{"compound": "MoSnGaO6", "space_group": "P4_2nm", "method": "HSE06 hybrid DFT", "calculated Eg [eV]": 2.3}